DFT results

At the r²SCAN with independent particles and HSE06's gap, where absorption reaches 1 per μm level, CaNb2O4 (space group Pbcm) (remark: by direct transitions alone, 0.24 eV above the indirect gap) shows a threshold energy hν for an absorption coefficient of 1 per micron of 2.38 eV.

According to r²SCAN with independent particles and G0W0's gap, where absorption reaches 1 per μm, Mg5Ca3LiP5S (space group P3m1) (gap: G0W0, wavelength: 589, thickness: 500) (remark: by direct transitions alone, 2.11 eV above the indirect gap) has a threshold energy hν for an absorption coefficient of 1 per micron of 3.73 eV.